First-principles data

Ba₄MgO₅ (I4/m) / r²SCAN+U / density 5.78 g/cm³
manganese disulfide (MnS₂) (Pnnm) / r²SCAN / density 3.50 g/cm³ / energy above competing phases 90 meV/atom / cohesive energy 3.74 eV/atom; vs measured: MnS2 (Pa-3): density 3.46 g/cm³
NaTl2BiF6 (R-3) / r²SCAN+rVV10 / density 7.20 g/cm³ / cohesive energy 3.77 eV/atom
Ac₃Po₄ (I4̄3d) / r²SCAN / density 9.35 g/cm³ / energy above competing phases 10 meV/atom / cohesive energy 4.30 eV/atom / states at Fermi level 1.00 per eV per atom
FeMo₂S₄ (C2/c) / r²SCAN / density 5.42 g/cm³ / energy above competing phases 69 meV/atom / cohesive energy 4.73 eV/atom
MoNiSi (Cmcm) / r²SCAN / density 8.33 g/cm³ / energy above competing phases -59 meV/atom / cohesive energy 5.50 eV/atom / states at Fermi level 0.49 per eV per atom
LaMgCo₄ (F4̄3m) / GGA-PBE / density 7.22 g/cm³ / energy above competing phases 57 meV/atom / cohesive energy 4.31 eV/atom / states at Fermi level 1.69 per eV per atom
Hf₂SnS₅ (C2/m), spin polarisation off / GGA-PBE / density 4.33 g/cm³ / cohesive energy 5.19 eV/atom
Ra2AuHg (Fm-3m) / r²SCAN / density 9.58 g/cm³ / energy above competing phases 63 meV/atom / cohesive energy 2.25 eV/atom / states at Fermi level 0.95 per eV per atom
Hf₂CS MAX phase / r²SCAN / density 11.20 g/cm³ / cohesive energy 7.31 eV/atom / states at Fermi level 0.14 per eV per atom
ZrCuAl₂ (R3̄m) / r²SCAN / density 5.41 g/cm³ / energy above competing phases -13 meV/atom / cohesive energy 4.71 eV/atom / states at Fermi level 0.25 per eV per atom
NpCoSi₂ (Cmcm) / GGA-PBE / density 9.11 g/cm³ / energy above competing phases -5 meV/atom / cohesive energy 5.31 eV/atom / states at Fermi level 1.48 per eV per atom